formula & symmetry & functional & unit-cell volume (Z = 2) [Å³] & volume per atom [Å³] \\
\hline
Al2 Mg1 O6 Pt1 & P-1 & DFT (r2SCAN) & 191.0 & 9.550 \\